{"compound": "Fe2Sr3O5", "space_group": "Immm, #71", "method": "r²SCAN+U", "S_vib(50 K) [J/(mol K)]": 14, "S_vib(100 K) [J/(mol K)]": 64, "S_vib(200 K) [J/(mol K)]": 167, "S_vib(298 K) [J/(mol K)]": 247, "S_vib(600 K) [J/(mol K)]": 408, "S_vib(1000 K) [J/(mol K)]": 532}
{"compound": "RuLaSr2O6", "space_group": "P21/c, #14", "method": "r2SCAN", "S_vib(50 K) [J/(mol K)]": 21, "S_vib(100 K) [J/(mol K)]": 72, "S_vib(200 K) [J/(mol K)]": 168, "S_vib(298 K) [J/(mol K)]": 245, "S_vib(600 K) [J/(mol K)]": 402, "S_vib(1000 K) [J/(mol K)]": 525}
{"compound": "NbMnO3", "space_group": "P-1, #2", "method": "r²SCAN+U", "S_vib(50 K) [J/(mol K)]": 4.5, "S_vib(100 K) [J/(mol K)]": 21.5, "S_vib(200 K) [J/(mol K)]": 62.0, "S_vib(298 K) [J/(mol K)]": 97.0, "S_vib(600 K) [J/(mol K)]": 173.0, "S_vib(1000 K) [J/(mol K)]": 234.5}
{"compound": "CaAl2O4", "space_group": "P63", "method": "r2SCAN", "S_vib(50 K) [J/(mol K)]": 6.3, "S_vib(100 K) [J/(mol K)]": 25.9, "S_vib(200 K) [J/(mol K)]": 72.1, "S_vib(298 K) [J/(mol K)]": 114.1, "S_vib(600 K) [J/(mol K)]": 211.4, "S_vib(1000 K) [J/(mol K)]": 294.7, "expt.": "CaAl2O4 (orthorhombic): standard entropy 114 J/(mol K)"}
{"compound": "FeCaO2Cl", "space_group": "C2/m, #12", "method": "r²SCAN+U", "S_vib(50 K) [J/(mol K)]": 7.5, "S_vib(100 K) [J/(mol K)]": 30.0, "S_vib(200 K) [J/(mol K)]": 77.5, "S_vib(298 K) [J/(mol K)]": 115.5, "S_vib(600 K) [J/(mol K)]": 194.0, "S_vib(1000 K) [J/(mol K)]": 255.5}
{"compound": "PbBa4Cl10", "space_group": "R-3m, #166", "method": "r²SCAN+rVV10", "S_vib(50 K) [J/(mol K)]": 99, "S_vib(100 K) [J/(mol K)]": 255, "S_vib(200 K) [J/(mol K)]": 478, "S_vib(298 K) [J/(mol K)]": 621, "S_vib(600 K) [J/(mol K)]": 878, "S_vib(1000 K) [J/(mol K)]": 1068}
{"compound": "BiInNi2Hf2", "space_group": "I-42d, #122", "method": "r2SCAN", "S_vib(50 K) [J/(mol K)]": 21.6, "S_vib(100 K) [J/(mol K)]": 73.8, "S_vib(200 K) [J/(mol K)]": 157.2, "S_vib(298 K) [J/(mol K)]": 213.0, "S_vib(600 K) [J/(mol K)]": 314.4, "S_vib(1000 K) [J/(mol K)]": 390.6}
{"compound": "La3ONS2", "space_group": "C2/m", "method": "r2SCAN", "S_vib(50 K) [J/(mol K)]": 18.9, "S_vib(100 K) [J/(mol K)]": 65.1, "S_vib(200 K) [J/(mol K)]": 146.3, "S_vib(298 K) [J/(mol K)]": 205.1, "S_vib(600 K) [J/(mol K)]": 319.9, "S_vib(1000 K) [J/(mol K)]": 407.4}
{"compound": "poitevinite (CuSO4·H2O)", "method": "r2SCAN", "S_vib(50 K) [J/(mol K)]": 9.9, "S_vib(100 K) [J/(mol K)]": 36.0, "S_vib(200 K) [J/(mol K)]": 89.1, "S_vib(298 K) [J/(mol K)]": 135.0, "S_vib(600 K) [J/(mol K)]": 242.1, "S_vib(1000 K) [J/(mol K)]": 336.6, "expt.": "standard entropy 146 J/(mol K) for CuSO4(H2O) (298.15 K)"}
{"compound": "Cu2SrSb2", "space_group": "P4/nmm, #129", "method": "r2SCAN", "S_vib(50 K) [J/(mol K)]": 34.0, "S_vib(100 K) [J/(mol K)]": 90.5, "S_vib(200 K) [J/(mol K)]": 167.0, "S_vib(298 K) [J/(mol K)]": 214.5, "S_vib(600 K) [J/(mol K)]": 300.5, "S_vib(1000 K) [J/(mol K)]": 364.0}
{"compound": "InSbSe", "space_group": "Cm, #8", "method": "r²SCAN+rVV10", "S_vib(50 K) [J/(mol K)]": 26.4, "S_vib(100 K) [J/(mol K)]": 57.9, "S_vib(200 K) [J/(mol K)]": 102.0, "S_vib(298 K) [J/(mol K)]": 130.2, "S_vib(600 K) [J/(mol K)]": 181.5, "S_vib(1000 K) [J/(mol K)]": 219.6}
{"compound": "BaMnTeO6", "space_group": "P312", "method": "r²SCAN+U", "S_vib(50 K) [J/(mol K)]": 15.3, "S_vib(100 K) [J/(mol K)]": 47.7, "S_vib(200 K) [J/(mol K)]": 113.4, "S_vib(298 K) [J/(mol K)]": 171.9, "S_vib(600 K) [J/(mol K)]": 303.3, "S_vib(1000 K) [J/(mol K)]": 412.2}
{"compound": "Ba5Ho8Zn4O21", "space_group": "I4/m", "method": "r2SCAN", "S_vib(50 K) [J/(mol K)]": 80, "S_vib(100 K) [J/(mol K)]": 274, "S_vib(200 K) [J/(mol K)]": 650, "S_vib(298 K) [J/(mol K)]": 950, "S_vib(600 K) [J/(mol K)]": 1550, "S_vib(1000 K) [J/(mol K)]": 2022}
{"compound": "AgGeO5As", "space_group": "C2/c, #15", "method": "r2SCAN", "S_vib(50 K) [J/(mol K)]": 12.8, "S_vib(100 K) [J/(mol K)]": 44.0, "S_vib(200 K) [J/(mol K)]": 108.0, "S_vib(298 K) [J/(mol K)]": 161.6, "S_vib(600 K) [J/(mol K)]": 279.2, "S_vib(1000 K) [J/(mol K)]": 375.2}
{"compound": "PrKF4", "space_group": "Pnma, #62", "method": "r2SCAN", "S_vib(50 K) [J/(mol K)]": 11.4, "S_vib(100 K) [J/(mol K)]": 43.8, "S_vib(200 K) [J/(mol K)]": 110.4, "S_vib(298 K) [J/(mol K)]": 161.4, "S_vib(600 K) [J/(mol K)]": 259.8, "S_vib(1000 K) [J/(mol K)]": 334.8}
{"compound": "BaCoS2O8", "space_group": "P-1, #2", "method": "r²SCAN+U", "S_vib(50 K) [J/(mol K)]": 26, "S_vib(100 K) [J/(mol K)]": 78, "S_vib(200 K) [J/(mol K)]": 168, "S_vib(298 K) [J/(mol K)]": 240, "S_vib(600 K) [J/(mol K)]": 401, "S_vib(1000 K) [J/(mol K)]": 539}